DFT results

Task: estimate the r2SCAN meta-GGA result for Sr4HfO6 (space group R-3c) (at 300 K).
Answer: cubic forces at classical thermal displacements percent of harmonic 16, four phonon percent of heat carrying phonons scattering 8 and tunnelling percent of conductivity 15

Task: estimate the r2SCAN meta-GGA result for BaNd$_2$ZnO$_5$ (space group I4/mcm) (300 K).
Answer: cubic forces at classical thermal displacements percent of harmonic 16, four phonon percent of heat carrying phonons scattering 9 and tunnelling percent of conductivity 15

Q: What does r²SCAN+U give for CuNiAuO4 (space group Imma) (at 600 K)?
A: The cubic forces at classical thermal displacements percent of harmonic is 26, the four phonon percent of heat carrying phonons scattering is 10 and the tunnelling percent of conductivity is 13.

Task: estimate the r2SCAN meta-GGA result for CuMg(SO$_4$)$_2$ (space group P2$_1$/c) (300 K).
Answer: cubic forces at classical thermal displacements percent of harmonic 13, four phonon percent of heat carrying phonons scattering 16 and tunnelling percent of conductivity 9

Task: estimate the r²SCAN+rVV10 result for Pb$_2$Bi$_2$Te$_5$ (space group P-3m1) (300 K).
Answer: cubic forces at classical thermal displacements percent of harmonic 22, four phonon percent of heat carrying phonons scattering 17 and tunnelling percent of conductivity 7

Q: What does r2SCAN meta-GGA give for pseudowollastonite-type barium germanate (300 K)?
A: The cubic forces at classical thermal displacements percent of harmonic is 17, the four phonon percent of heat carrying phonons scattering is 6 and the tunnelling percent of conductivity is 11.

Q: What does r2SCAN meta-GGA give for EuCdB5O10 (space group P21/c) (at 600 K)?
A: The cubic forces at classical thermal displacements percent of harmonic is 16, the four phonon percent of heat carrying phonons scattering is 9 and the tunnelling percent of conductivity is 39.

Task: estimate the r2SCAN meta-GGA result for Ba7Cl2F12 (space group P-6) (at 300 K).
Answer: cubic forces at classical thermal displacements percent of harmonic 21, four phonon percent of heat carrying phonons scattering 16 and tunnelling percent of conductivity 29

Task: estimate the r2SCAN meta-GGA result for scheelite thorium germanate (600 K).
Answer: cubic forces at classical thermal displacements percent of harmonic 20, four phonon percent of heat carrying phonons scattering 6 and tunnelling percent of conductivity 10

Q: What does r2SCAN meta-GGA give for IrAsSe (space group Pca2$_1$) (600 K)?
A: The cubic forces at classical thermal displacements percent of harmonic is 14, the four phonon percent of heat carrying phonons scattering is 4 and the tunnelling percent of conductivity is 1.

Task: estimate the r2SCAN meta-GGA result for Mg2ZnTeO6 (space group R3) (at 600 K).
Answer: cubic forces at classical thermal displacements percent of harmonic 19, four phonon percent of heat carrying phonons scattering 17 and tunnelling percent of conductivity 14

Task: estimate the r²SCAN+U result for KV(SO$_4$)$_2$ (space group R-3) (300 K).
Answer: cubic forces at classical thermal displacements percent of harmonic 14, four phonon percent of heat carrying phonons scattering 18 and tunnelling percent of conductivity 13

Q: What does r2SCAN meta-GGA give for ZnAlCr$_4$S$_8$ (space group F-43m) (300 K)?
A: The cubic forces at classical thermal displacements percent of harmonic is 18, the four phonon percent of heat carrying phonons scattering is 4 and the tunnelling percent of conductivity is 2.

Q: What does r2SCAN meta-GGA give for Cu$_2$Mg(PO$_4$)$_2$ (space group P1) (600 K)?
A: The cubic forces at classical thermal displacements percent of harmonic is 20, the four phonon percent of heat carrying phonons scattering is 19 and the tunnelling percent of conductivity is 18.

Q: What does r2SCAN meta-GGA give for MgZn2Se3 (space group Cc) (at 300 K)?
A: The cubic forces at classical thermal displacements percent of harmonic is 21 and the four phonon percent of heat carrying phonons scattering is 14.

Q: What does r2SCAN meta-GGA give for SrLa2Ta2N6 (space group I4/mmm) (at 600 K)?
A: The cubic forces at classical thermal displacements percent of harmonic is 19, the four phonon percent of heat carrying phonons scattering is 22 and the tunnelling percent of conductivity is 20.

Task: estimate the r²SCAN+U result for TiVO$_4$ (space group C2/m) (600 K).
Answer: cubic forces at classical thermal displacements percent of harmonic 21, four phonon percent of heat carrying phonons scattering 14 and tunnelling percent of conductivity 19

Task: estimate the r²SCAN+U result for MnNbO$_3$ (space group P-1) (600 K).
Answer: cubic forces at classical thermal displacements percent of harmonic 22, four phonon percent of heat carrying phonons scattering 12 and tunnelling percent of conductivity 15

Task: estimate the r²SCAN+rVV10 result for MgMn2Te4 (space group Fd-3m) (at 300 K).
Answer: cubic forces at classical thermal displacements percent of harmonic 24, four phonon percent of heat carrying phonons scattering 11 and tunnelling percent of conductivity 5

Task: estimate the r²SCAN+rVV10 result for In$_6$Se$_3$S$_2$ (space group R-3m) (300 K).
Answer: cubic forces at classical thermal displacements percent of harmonic 27, four phonon percent of heat carrying phonons scattering 18 and tunnelling percent of conductivity 31

Task: estimate the r2SCAN meta-GGA result for Ca$_2$Zr$_3$O$_8$ (space group C2/m) (600 K).
Answer: cubic forces at classical thermal displacements percent of harmonic 21, four phonon percent of heat carrying phonons scattering 8 and tunnelling percent of conductivity 18

Q: What does r2SCAN meta-GGA give for MgB$_2$C$_2$ (space group Pnnm) (600 K)?
A: The cubic forces at classical thermal displacements percent of harmonic is 14, the four phonon percent of heat carrying phonons scattering is 8 and the tunnelling percent of conductivity is 2.

Task: estimate the r²SCAN+U result for NiGaAlO$_4$ (space group Imma) (300 K).
Answer: cubic forces at classical thermal displacements percent of harmonic 14, four phonon percent of heat carrying phonons scattering 2 and tunnelling percent of conductivity 1

Task: estimate the r2SCAN meta-GGA result for ZnGaPS (space group R3m) (600 K).
Answer: cubic forces at classical thermal displacements percent of harmonic 24, four phonon percent of heat carrying phonons scattering 19 and tunnelling percent of conductivity 1